First-principles data

We ran GGA-PBEsol on Sr3ZrHfSnO9 in Amm2 and found that its average bond length from Hf to its 6 closest atoms is 2.046 angstrom.